Computed values

Within PBEsol, Ti3GeN (Cmcm) is found to have a bulk resistivity at room temperature of 25 uOhm cm.
Within r2SCAN, NiPdSi (P-62m) is found to have a bulk resistivity at room temperature of 18 uOhm cm.
Within PBEsol, Ni6Zn2N (P4/mmm) is found to have a bulk resistivity at room temperature of 54 uOhm cm.
Within r2SCAN, Sm3Rh2 (R-3) is found to have a bulk resistivity at room temperature of 170 uOhm cm.